First-principles data

Compound & Symmetry & Case & Theory & Remark & Result \\
\hline
YBi(PO$_{4}$)$_{2}$ & I$\bar{4}$m2, No. 119 & O self-interstitial ($\mathrm{O_{i}}$), in the growth limit that most favours this defect & r²SCAN with HSE06 band edges & - & E$_{f}$(q = +2, E$_{F}$ = E$_{VBM}$) 3.05 eV; E$_{f}$(q = +1, E$_{F}$ = E$_{VBM}$) 2.43 eV; E$_{f}$(q = 0, E$_{F}$ = E$_{VBM}$) 3.28 eV; E$_{f}$(q = -1, E$_{F}$ = E$_{VBM}$) 6.18 eV; E$_{f}$(q = -2, E$_{F}$ = E$_{VBM}$) 8.66 eV \\
CaPdP$_{2}$O$_{7}$ & Imma, No. 74 & O-site vacancy ($\mathrm{V_{O}}$), Wyckoff position 16j (0.22, 0.14, 0.44), chemical potential limit giving the lowest defect formation energy & r²SCAN with HSE06 band edges & further charges may be stable & E$_{f}$(q = 0, E$_{F}$ = E$_{VBM}$) 2.20 eV \\
Hg2P2Se6 & C2/c & interstitial H, in the growth that favours it most & r²SCAN+rVV10 with HSE06 band edges & - & E$_{f}$(q = +1, E$_{F}$ = E$_{VBM}$) 0.21 eV; E$_{f}$(q = -1, E$_{F}$ = E$_{VBM}$) 2.78 eV \\
wurtzite-derived Mg$_{2}$PN$_{3}$ & - & Sc on the Mg site ($\mathrm{Sc_{Mg}}$), in the growth limit that most favours this defect & r²SCAN with HSE06 band edges & - & E$_{f}$(q = -2, E$_{F}$ = E$_{VBM}$) 11.71 eV \\
Sm3Au3Bi4 & I-43d & interstitial Bi, in the growth that favours it most & r²SCAN+rVV10 with HSE06 band edges & - & E$_{f}$(q = +5, E$_{F}$ = E$_{VBM}$) 1.93 eV; E$_{f}$(q = +4, E$_{F}$ = E$_{VBM}$) 2.00 eV; E$_{f}$(q = +3, E$_{F}$ = E$_{VBM}$) 1.74 eV; E$_{f}$(q = +2, E$_{F}$ = E$_{VBM}$) 2.10 eV; E$_{f}$(q = +1, E$_{F}$ = E$_{VBM}$) 2.50 eV; E$_{f}$(q = 0, E$_{F}$ = E$_{VBM}$) 3.27 eV \\
InGeTe3 & P-31m & Se on Te's site, in the growth that favours it most & r²SCAN+rVV10 with HSE06 band edges & - & E$_{f}$(q = 0, E$_{F}$ = E$_{VBM}$) 0.07 eV \\
Cd$_{5}$TeS$_{4}$ & I$\bar{4}$m2, No. 119 & S self-interstitial ($\mathrm{S_{i}}$), in the growth limit that most favours this defect & r²SCAN+rVV10 with HSE06 band edges & - & E$_{f}$(q = +1, E$_{F}$ = E$_{VBM}$) 1.39 eV; E$_{f}$(q = 0, E$_{F}$ = E$_{VBM}$) 1.63 eV; E$_{f}$(q = -1, E$_{F}$ = E$_{VBM}$) 3.99 eV; E$_{f}$(q = -2, E$_{F}$ = E$_{VBM}$) 5.31 eV \\
GaAlN$_{2}$ & P3m1, No. 156 & Mg on the Ga site ($\mathrm{Mg_{Ga}}$), in the growth limit that most favours this defect & r²SCAN with HSE06 band edges & further charges may be stable & E$_{f}$(q = 0, E$_{F}$ = E$_{VBM}$) 2.07 eV; E$_{f}$(q = -1, E$_{F}$ = E$_{VBM}$) 2.80 eV \\